- AuO(OH) in P-1: DFT-r2SCAN hole effective mass at 24° from [101] 0.90 mₑ, hole effective mass at 11° from [11−1] 1.8 mₑ, hole effective mass at 11° from [011] 3.2 mₑ
- KAg2PSe3S in No. 8: r²SCAN+rVV10 m_h* (15° from c*) 0.44 mₑ, hole effective mass along [010] 0.45 mₑ, hole effective mass at 15 degrees from the crystallographic a direction 0.62 mₑ
- C5H5AgO4 in No. 4: r²SCAN+rVV10 hole effective mass along [010] 1.6 mₑ
- K3OsBr2F6 in No. 12: DFT-r2SCAN hole effective mass along [010] 2.0 mₑ, m_h* along c 7.5 mₑ
- Na4PmTb3Te8 in No. 166: r²SCAN+rVV10 valence-band hole effective mass within the ab plane 0.38 mₑ, m_h* along c 2.2 mₑ
- RaTa6O16 in Amm2: DFT-r2SCAN hole effective mass along [100] 1.4 mₑ, m_h* along c 2.9 mₑ, hole effective mass along [010] 13 mₑ
- K2CO3 in P63/mmc: DFT-r2SCAN valence-band hole effective mass within the ab plane 2.6 mₑ, m_h* along c 27 mₑ
- AuRhF6 in No. 12: r²SCAN+rVV10 hole effective mass at 7° from [10−1] 2.4 mₑ, hole effective mass at 6° from [101] 7.7 mₑ, hole effective mass along [010] 32 mₑ
- CePa2O7 in No. 166: DFT-r2SCAN valence-band hole effective mass within the ab plane 3.1 mₑ, m_h* along c 26 mₑ
- C12H28N6NiO6 in P-1: r²SCAN+rVV10 hole effective mass at 10 degrees from the crystallographic a direction 2.1 mₑ, hole effective mass along [010] 6.7 mₑ
- Rb2SiP4O13 in No. 2: DFT-r2SCAN hole effective mass along [100] 6.3 mₑ
- Ag2CdZn3Ga2S8 in No. 1: DFT-r2SCAN effective hole mass at 8 degrees from the direction perpendicular to the a–c plane 0.90 mₑ, m_h at 8° to [001] 1.6 mₑ, m_h* (6° from a*) 2.0 mₑ